Calculated properties

Ti2IrPd [Fm-3m, cubic] by r2SCAN -> wavelength at the reflectance minimum 500 nm, dip reflectivity R_dip 36 %
chalcopyrite CaGeN2 (001)/tetragonal Cu2ZnGeS4 (001) interface by r2SCAN+rVV10 with HSE06 band edges -> ΔEv (CaGeN2 relative to Cu2ZnGeS4) -0.54 eV, ΔEc (CaGeN2 relative to Cu2ZnGeS4) 1.81 eV
Li2Pd3Zn [P4/mmm, tetragonal] by r2SCAN+SOC -> cell volume per atom 13.3 Å^3/atom
Ti6RuCu5(0 1 0) surface [Cmm2, orthorhombic], 19.6 Å thick film by r2SCAN+rVV10 -> surface formation energy 2.10 J/m^2
SrGeN2 [I-42d, tetragonal] by r2SCAN (remark: signs depend on the cell's orientation) -> second harmonic generation (SHG) coefficient d14 11.1 pm/V
Ca2NiAu [Amm2, orthorhombic] by r2SCAN -> nearest-neighbour Ni–Au distance 2.55 angstrom, nearest-neighbour Ca–Ni distance 3.03 angstrom, nearest-neighbour Ca–Au distance 3.04 angstrom
AlAsS4 [I-4, tetragonal] by HISS+SOC -> second-order elastic constant C33 41.60 GPa, second-order elastic constant C44 25.14 GPa, Poisson's ratio (Hill) 0.225, vL (polycrystal) 4.044 km/s, polycrystalline transverse sound velocity 2.410 km/s, θD from elastic constants 275.0 K
Ra3SrPo4 [Cmmm] by r2SCAN+rVV10 -> Vzz at the Sr nucleus 0.39 ×10²¹ V/m², Sr-site field-gradient asymmetry parameter 0.31, Sr quadrupolar coupling constant CQ (absolute value) 2.91 MHz, highest pure quadrupole resonance frequency of strontium 0.481 MHz
Ba2AgIn2O6 [C2/m, monoclinic] by PBEsol -> formation energy from the elements -1.69 eV atom⁻¹
Ta2WO7 [P21/c, monoclinic] by PET-MAD, harmonic, on a structure that the potential relaxed and DFT didn't -> frequency of the softest zone-centre optic mode with a machine-learning interatomic potential (negative when imaginary) 20 1/cm, maximum phonon frequency at Γ from a machine-learned interatomic potential (no NAC) 917 1/cm, lowest cell-doubling zone-boundary phonon frequency (MLIP, imaginary modes shown as negative) 10 1/cm, most negative phonon frequency (MLIP, 0 if no imaginary modes) 0 1/cm, highest phonon frequency from a machine-learned interatomic potential 930 1/cm, average phonon frequency from a machine-learning interatomic potential 367 1/cm
CoPd2Cu [P4/mmm, tetragonal] by r2SCAN -> μ_Co 2.23 μ_B, μ_Pd 0.25 μ_B
BaGdO2 [R-3m] by r2SCAN -> rms vibrational amplitude of barium along a single axis at T = 0 K 0.035 angstrom, rms vibrational amplitude of gadolinium along a single axis at T = 0 K 0.031 angstrom, rms vibrational amplitude of oxygen along a single axis at T = 0 K 0.059 angstrom